Computed values

| crystal | symmetry | system | theory | lattice thermal conductivity along c at 300 K by the Boltzmann equation in PBEsol [W/(m K)] |
|---|---|---|---|---|
| Rb2LaCl5 | Pnma | temperature: 300 | DFT (PBEsol) | 0.40 |